Calculated properties

- orthorhombic Fr3CoF7 [Pbam, orthorhombic]: r²SCAN+U E_hull 0.0 meV per atom, crystal density 6.29 g cm⁻³, formation energy per atom including spin-orbit coupling -2.534 eV/atom